Computed values

Q: What does HSE06 give for orthorhombic CaTi₂SnO₆ (Amm2)?
A: The magnetic moment is 0.00 μB/formula unit.

Q: What does PBE give for rhombohedral MgAl₂Se₄ (R3̄m)?
A: The magnetic moment is 0.00 μB/formula unit.

Task: estimate the r2SCAN result for monoclinic K₂SrSb₂O₇ (C2/c).
Answer: magnetic moment 0.00 μB/formula unit

Q: What does PBE+U give for tetragonal Ag₂VGeO₅ (P4/nmm) (remark: another spin order may be lower)?
A: The magnetic moment is 1.00 μB/formula unit.

Task: estimate the r2SCAN result for monoclinic NbO₂ (niobium dioxide) (P2₁/c).
Answer: magnetic moment 0.00 μB/formula unit

Task: estimate the r2SCAN+U result for Ga3VO6 (C2/c).
Answer: magnetic moment 0.00 μB/formula unit

Task: estimate the PBEsol result for orthorhombic TbAl₄ (Imma) (remark: other calculations of this phase find no net moment).
Answer: magnetic moment 5.78 μB/formula unit

Task: estimate the r2SCAN+U+rVV10 result for tetragonal Rb₂CrCl₄ (rubidium tetrachlorochromate(II)) (I4/mmm) (remark: the magnetic order is undecided).
Answer: magnetic moment 4.00 μB/formula unit

Q: What does vdW-DF-cx give for monoclinic SiSeS (P2₁/c)?
A: The magnetic moment is 0.00 μB/formula unit.

Task: estimate the r2SCAN result for tetragonal SRO (I4/mcm).
Answer: magnetic moment 2.03 μB/formula unit

Q: What does r2SCAN give for monoclinic Na₄Pd₂Pt₂InGa (P2/m)?
A: The magnetic moment is 0.00 μB/formula unit.

Q: What does HSE06 give for monoclinic Ir₄YBiO₁₂ (C2/m) (remark: doubtful: the cell isn't fully relaxed; another spin order may be lower)?
A: The magnetic moment is 5.99 μB/formula unit.

Q: What does r2SCAN+rVV10 give for K2CoO2 (Pnma)?
A: The magnetic moment is 0.00 μB/formula unit.

Q: What does r2SCAN+rVV10 give for Cs2Cd5SnSe8 (Cc)?
A: The magnetic moment is 0.00 μB/formula unit.

Task: estimate the PBE+U result for monoclinic Li₃Cr₃SiO₈ (P2) (remark: another spin order may be lower).
Answer: magnetic moment 3.0 μB/formula unit

Q: What does r2SCAN+rVV10 give for rhombohedral CsPrF₄ (R3̄m) (remark: 4f moments left out)?
A: The magnetic moment is 0.00 μB/formula unit.

Q: What does r2SCAN give for pseudowollastonite-type strontium germanate?
A: The magnetic moment is 0.00 μB/formula unit.

Q: What does PBE give for cubic CaLaCo₂O₆ (Fm3̄m) (remark: another spin order may be lower)?
A: The magnetic moment is 3.92 μB/formula unit.

Q: What does vdW-DF give for rutile MoO2 (P42/mnm) (remark: doubtful: the run may have ended in a false, metastable or unconverged electronic or spin state)?
A: The magnetic moment is 0.00 μB/formula unit.

Task: estimate the r2SCAN+rVV10 result for KNa4Cl5 (R-3m).
Answer: magnetic moment 0.00 μB/formula unit

Q: What does r2SCAN give for Rh3Cu2Ag2 (Cmcm)?
A: The magnetic moment is 0.50 μB/formula unit.

Task: estimate the r2SCAN result for triclinic TlZnBO₃ (P1̄).
Answer: magnetic moment 0.00 μB/formula unit

Q: What does PBE give for cubic Li₂InAl (F4̄3m)?
A: The magnetic moment is 0.00 μB/formula unit.

Q: What does r2SCAN give for tetragonal UHf₃C₄ (I4/mmm)?
A: The magnetic moment is 0.00 μB/formula unit.

Task: estimate the PBEsol result for tetragonal CaCoN (P4₂/mmc).
Answer: magnetic moment 0.00 μB/formula unit

Q: What does r2SCAN give for orthorhombic YMgB₄ (Cmmm)?
A: The magnetic moment is 0.00 μB/formula unit.

Task: estimate the r2SCAN+rVV10 result for WOBr4 (I4).
Answer: magnetic moment 0.00 μB/formula unit

Q: What does r2SCAN+rVV10 give for orthorhombic PbUO₄ (lead uranate) (Pbcm)?
A: The magnetic moment is 0.00 μB/formula unit.

Q: What does HSE06+D3 give for tetragonal HgI₂ (mercuric iodide) (I4̄2d)?
A: The magnetic moment is 0.00 μB/formula unit.

Task: estimate the HSE06 result for hexagonal Ag₂UF₆ (P6̄2m) (remark: another spin order may be lower).
Answer: magnetic moment 2.00 μB/formula unit

Task: estimate the r2SCAN result for cubic SmRh₆Be₂In (Fm3̄m) (remark: 4f moments left out).
Answer: magnetic moment 0.00 μB/formula unit

Task: estimate the MS-B86bl result for A15 vanadium-gallium (remark: other calculations of this phase find no net moment).
Answer: magnetic moment 1.38 μB/formula unit